Calculated properties

[r2SCAN+rVV10, against HSE06's band edges] Cd₃BeSe₄ (P-43m, #215), Li-for-Cd substitution: acceptor energy level EA measured from the top of the valence band = 0.34 eV, deepest defect level measured from the nearest band edge = 0.34 eV
[r2SCAN, against HSE06's band edges] RbAlAs2S5 (P1), Ge on As's site: acceptor energy level EA measured from the top of the valence band = 1.45 eV, deepest defect level measured from the nearest band edge = 1.20 eV